Task: estimate the DFT-r2SCAN result for orthorhombic Mg2Pb (magnesium plumbide) (#62).
Answer: Bader volume averaged over Mg sites 8.8 Å³ and Bader volume averaged over Pb sites 56.6 Å³

Task: estimate the DFT-r2SCAN result for monoclinic ZrPdSi3 (#10).
Answer: Bader volume averaged over Zr sites 14.9 Å³, Bader volume averaged over Pd sites 20.4 Å³ and Bader volume averaged over Si sites 15.8 Å³

Task: estimate the DFT-r2SCAN result for tetragonal TaNi2Ru (#123).
Answer: Bader volume averaged over Ta sites 12.4 Å³, Bader volume averaged over Ni sites 11.8 Å³ and Bader volume averaged over Ru sites 15.6 Å³

Task: estimate the DFT-r2SCAN result for orthorhombic Li3AuS2 (#72).
Answer: Bader volume averaged over Li sites 3.6 Å³, Bader volume averaged over Au sites 27.2 Å³ and Bader volume averaged over S sites 32.2 Å³

Q: What does DFT-r2SCAN give for monoclinic Ca4RhZn (#15)?
A: The Bader volume averaged over Ca sites is 19.2 Å³, the Bader volume averaged over Rh sites is 41.5 Å³ and the Bader volume averaged over Zn sites is 56.5 Å³.

Task: estimate the DFT-r2SCAN result for orthorhombic Ti6Co5Zn (#71).
Answer: Bader volume averaged over Ti sites 10.2 Å³, Bader volume averaged over Co sites 17.3 Å³ and Bader volume averaged over Zn sites 16.6 Å³

Task: estimate the DFT-r2SCAN result for Rb2MnFeH6 (P-3m1).
Answer: Bader volume averaged over Rb sites 29.2 Å³, Bader volume averaged over Mn sites 14.6 Å³, Bader volume averaged over Fe sites 11.6 Å³ and Bader volume averaged over H sites 10.7 Å³

Task: estimate the DFT-r2SCAN result for hexagonal Eu7H12Br2 (#174).
Answer: Bader volume averaged over Eu sites 19.8 Å³, Bader volume averaged over H sites 10.3 Å³ and Bader volume averaged over Br sites 29.4 Å³

Task: estimate the r2SCAN+U result for triclinic AgFe2Mo3O12 (#2).
Answer: Bader volume averaged over Ag sites 20.4 Å³, Bader volume averaged over Fe sites 8.4 Å³, Bader volume averaged over Mo sites 10.9 Å³ and Bader volume averaged over O sites 15.6 Å³

Task: estimate the DFT-r2SCAN result for Hf2Rh (Fd-3m).
Answer: Bader volume averaged over Hf sites 16.6 Å³ and Bader volume averaged over Rh sites 25.0 Å³

Q: What does DFT-r2SCAN give for NaLiY2F8 (Cmcm)?
A: The Bader volume averaged over Na sites is 8.3 Å³, the Bader volume averaged over Li sites is 3.2 Å³, the Bader volume averaged over Y sites is 11.6 Å³ and the Bader volume averaged over F sites is 14.6 Å³.

Q: What does r2SCAN+U give for triclinic CoTi(PO4)2 (#2)?
A: The Bader volume averaged over Co sites is 9.7 Å³, the Bader volume averaged over Ti sites is 7.1 Å³, the Bader volume averaged over P sites is 2.8 Å³ and the Bader volume averaged over O sites is 14.7 Å³.

Q: What does r2SCAN+rVV10 give for rhombohedral Ba8RhP3Br4 (#166)?
A: The Bader volume averaged over Ba sites is 29.7 Å³, the Bader volume averaged over Rh sites is 39.7 Å³, the Bader volume averaged over P sites is 42.3 Å³ and the Bader volume averaged over Br sites is 43.4 Å³.

Task: estimate the DFT-r2SCAN result for orthorhombic Mg8Pt2Au (#71).
Answer: Bader volume averaged over Mg sites 6.9 Å³, Bader volume averaged over Pt sites 49.5 Å³ and Bader volume averaged over Au sites 49.1 Å³

Q: What does DFT-r2SCAN give for tetragonal BaLaIn (#129)?
A: The Bader volume averaged over Ba sites is 45.9 Å³, the Bader volume averaged over La sites is 30.7 Å³ and the Bader volume averaged over In sites is 46.4 Å³.

Task: estimate the DFT-r2SCAN result for monoclinic Rh6IrCu (#12).
Answer: Bader volume averaged over Rh sites 13.8 Å³, Bader volume averaged over Ir sites 15.1 Å³ and Bader volume averaged over Cu sites 10.5 Å³

Task: estimate the DFT-r2SCAN result for Ba3Bi4O12 (Im-3m).
Answer: Bader volume averaged over Ba sites 23.1 Å³, Bader volume averaged over Bi sites 13.6 Å³ and Bader volume averaged over O sites 15.1 Å³

Q: What does DFT-r2SCAN give for YZnAl (Pnma)?
A: The Bader volume averaged over Y sites is 16.9 Å³, the Bader volume averaged over Zn sites is 24.6 Å³ and the Bader volume averaged over Al sites is 19.8 Å³.

Task: estimate the DFT-r2SCAN result for SrPdF4 (Fddd).
Answer: Bader volume averaged over Sr sites 16.5 Å³, Bader volume averaged over Pd sites 16.4 Å³ and Bader volume averaged over F sites 14.4 Å³

Q: What does r2SCAN+rVV10 give for triclinic C28H14F10N4 (#2)?
A: The Bader volume averaged over C sites is 9.4 Å³, the Bader volume averaged over H sites is 6.6 Å³, the Bader volume averaged over N sites is 15.0 Å³ and the Bader volume averaged over F sites is 15.4 Å³.

Q: What does DFT-r2SCAN give for cubic HfIrPdIn (#216)?
A: The Bader volume averaged over Hf sites is 12.8 Å³, the Bader volume averaged over Ir sites is 22.7 Å³, the Bader volume averaged over Pd sites is 18.1 Å³ and the Bader volume averaged over In sites is 15.5 Å³.

Task: estimate the DFT-r2SCAN result for BaSrCeZrO6 (P-1).
Answer: Bader volume averaged over Ba sites 22.7 Å³, Bader volume averaged over Sr sites 17.6 Å³, Bader volume averaged over Ce sites 15.3 Å³, Bader volume averaged over Zr sites 10.1 Å³ and Bader volume averaged over O sites 14.9 Å³

Q: What does DFT-r2SCAN give for BaEuAg2S2F2 (P4mm)?
A: The Bader volume averaged over Ag sites is 18.6 Å³, the Bader volume averaged over Ba sites is 23.6 Å³, the Bader volume averaged over Eu sites is 18.8 Å³, the Bader volume averaged over S sites is 25.4 Å³ and the Bader volume averaged over F sites is 13.8 Å³.

Q: What does DFT-r2SCAN give for tetragonal Ba2PtGa7 (#115)?
A: The Bader volume averaged over Ba sites is 25.6 Å³, the Bader volume averaged over Pt sites is 26.1 Å³ and the Bader volume averaged over Ga sites is 20.4 Å³.

Q: What does DFT-r2SCAN give for ScHfFe2Al4 (Pm)?
A: The Bader volume averaged over Sc sites is 11.4 Å³, the Bader volume averaged over Hf sites is 15.9 Å³, the Bader volume averaged over Fe sites is 24.7 Å³ and the Bader volume averaged over Al sites is 13.0 Å³.

Q: What does DFT-r2SCAN give for rhombohedral Ca3Ag8Sn (#160)?
A: The Bader volume averaged over Ca sites is 14.8 Å³, the Bader volume averaged over Ag sites is 22.7 Å³ and the Bader volume averaged over Sn sites is 29.8 Å³.

Task: estimate the r2SCAN+rVV10 result for monoclinic C7H3F3O2 (#14).
Answer: Bader volume averaged over C sites 8.5 Å³, Bader volume averaged over H sites 4.1 Å³, Bader volume averaged over O sites 16.2 Å³ and Bader volume averaged over F sites 15.3 Å³

Task: estimate the DFT-r2SCAN result for orthorhombic Li2Ca3N6 (#51).
Answer: Bader volume averaged over Li sites 3.0 Å³, Bader volume averaged over Ca sites 13.4 Å³ and Bader volume averaged over N sites 13.3 Å³

Task: estimate the DFT-r2SCAN result for Ba2PdZnAl6 (R-3m).
Answer: Bader volume averaged over Ba sites 29.3 Å³, Bader volume averaged over Pd sites 38.1 Å³, Bader volume averaged over Zn sites 25.4 Å³ and Bader volume averaged over Al sites 18.8 Å³

Task: estimate the DFT-r2SCAN result for CdSb-type zinc monoarsenide.
Answer: Bader volume averaged over Zn sites 14.9 Å³ and Bader volume averaged over As sites 24.0 Å³

Q: What does DFT-r2SCAN give for tetragonal La2Pd3AuAl4 (#115)?
A: The Bader volume averaged over La sites is 22.2 Å³, the Bader volume averaged over Pd sites is 29.0 Å³, the Bader volume averaged over Au sites is 28.4 Å³ and the Bader volume averaged over Al sites is 10.2 Å³.

Q: What does DFT-r2SCAN give for Sc5As2Te2 (Cmce)?
A: The Bader volume averaged over Sc sites is 12.5 Å³, the Bader volume averaged over As sites is 28.9 Å³ and the Bader volume averaged over Te sites is 38.3 Å³.